Simulation summary

At the HSE06 with spin–orbit coupling level, Hg<sub>2</sub>ZnTe<sub>3</sub> in Cc, No. 9 shows a carrier concentration n = p in the undoped material at 300 K of 9.9e+14 per cm³, a carrier concentration n = p in the undoped material at 600 K of 1.2e+17 per cm³ and a carrier concentration n = p in the undoped material at 900 K of 8.4e+17 per cm³.
At the HSE06 with spin–orbit coupling level, Sr<sub>4</sub>Sn<sub>4</sub>O<sub>11</sub> in Pm, No. 6 shows a carrier concentration n = p in the undoped material at 600 K of 9.3e+16 per cm³ and a carrier concentration n = p in the undoped material at 900 K of 1.4e+18 per cm³.
At the HSE06 with spin–orbit coupling level, alpha-Ta2C in P-3m1 shows a carrier concentration n = p in the undoped material at 300 K of 5.7e+20 per cm³, a carrier concentration n = p in the undoped material at 600 K of 6.4e+20 per cm³ and a carrier concentration n = p in the undoped material at 900 K of 7.5e+20 per cm³.
According to HSE06 with spin–orbit coupling, InSiP3 in Pnma has a carrier concentration n = p in the undoped material at 300 K of 1e+15 per cm³, a carrier concentration n = p in the undoped material at 600 K of 4e+17 per cm³ and a carrier concentration n = p in the undoped material at 900 K of 4e+18 per cm³.
According to r²SCAN with spin–orbit coupling, HgZnSe<sub>2</sub> in Pmn2<sub>1</sub>, No. 31 (remark: The undoped crystal's own electrons and holes change the coefficient by 10 μV/K or more up to 10¹⁹ per cm³ at 600 K and up to 10¹⁹ at 900 K, and the second set's often at heavier doping and lower temperature too. Those values, of which some even have their sign reversed, hang on the gap, and on giving electrons and holes the same relaxation time. r2SCAN usually makes a gap too narrow) has a carrier concentration n = p in the undoped material at 300 K of 4.4e+15 per cm³, a carrier concentration n = p in the undoped material at 600 K of 3.5e+17 per cm³ and a carrier concentration n = p in the undoped material at 900 K of 2e+18 per cm³.
According to r²SCAN with spin–orbit coupling, Ba<sub>5</sub>Bi<sub>2</sub>O<sub>2</sub> in C2/m, No. 12 (remark: The undoped crystal's own electrons and holes change the coefficient by 10 μV/K or more up to 10¹⁹ per cm³ at 900 K, and the second set's often at heavier doping and lower temperature too. Those values hang on the gap, and on giving electrons and holes the same relaxation time. r2SCAN usually makes a gap too narrow. HSE06 gives these bands a gap of 1.11 eV) has a carrier concentration n = p in the undoped material at 600 K of 1.9e+16 per cm³ and a carrier concentration n = p in the undoped material at 900 K of 9.1e+17 per cm³.
At the r²SCAN with spin–orbit coupling level, chalcopyrite copper gallium disulfide shows a carrier concentration n = p in the undoped material at 900 K of 2e+16 per cm³.
According to HSE06 with spin–orbit coupling, Ga<sub>8</sub>SbAs<sub>7</sub> in F-43m, No. 216 has a carrier concentration n = p in the undoped material at 600 K of 2.1e+15 per cm³ and a carrier concentration n = p in the undoped material at 900 K of 6.5e+16 per cm³.